First-principles data

## tetragonal BaLa$_{4}$In$_{5}$ in P4/mmm, no. 123
r²SCAN results
energy above the ground-state hull: 32 meV atom⁻¹
cohesive energy (E$_{coh}$): 3.59 eV atom⁻¹
total DOS at the Fermi energy: 0.55 per eV per atom
band value of the electronic specific heat coefficient: 13.1 mJ/(mol K²)
crystal density: 6.49 g cm⁻³

## orthorhombic Sc$_{2}$HfRh in Cmcm, no. 63
r²SCAN results
energy above the ground-state hull: 73 meV atom⁻¹
cohesive energy (E$_{coh}$): 5.44 eV atom⁻¹
total DOS at the Fermi energy: 0.88 per eV per atom
band value of the electronic specific heat coefficient: 8.32 mJ/(mol K²)
crystal density: 7.42 g cm⁻³
heat of formation with spin-orbit effects included: -0.481 eV atom⁻¹